Simulation summary

PET-OMat-S (machine-learned potential) run on orthorhombic NaO4Cl [Cmcm] finished: conventional cell volume = 342.5 Å³, number of atoms in the cell = 24
r2SCAN+U+rVV10 run on FeBr2·2H2O [Cm] finished: conventional cell volume (Z = 4) = 541.8 Å³